[r2SCAN] In₃S₆Sc (P2₁/m, #11): cell volume V (20 atoms) = 419.8 Å³
[r2SCAN+U] F₄FeLi (Cm, #8): cell volume V (12 atoms) = 201.2 Å³, volume per atom = 16.77 Å³
[r2SCAN] Au₄BaCa₂ (Immm, #71): cell volume = 372.1 Å³, number of atoms in the cell = 14
[r2SCAN+rVV10] arsenic(III) selenide (R3̄m, #166): cell volume V (hexagonal axes, Z = 3) = 346.4 Å³, volume per atom = 23.09 Å³
[r2SCAN] chalcopyrite silver indium ditelluride: conventional cell volume (16 atoms) = 544.9 Å³
[GFN1-xTB (tight binding)] S₄TiW (P6̄m2, #187) (remark: doubtful: it relaxed to a cell whose proportions differ from the given one's by over 8%): unit-cell volume = 101.1 Å³, number of formula units Z = 1, volume per atom = 16.85 Å³
[r2SCAN+D4] ordered Al₀.₆₂₅Ga₀.₃₇₅Sb₀.₅As₀.₅ (Cm, #8): conventional cell volume = 839.9 Å³, number of atoms in the cell = 32
[r2SCAN] FeNb₂ (I4/mcm, #140): conventional cell volume (12 atoms) = 186.3 Å³, volume per atom = 15.53 Å³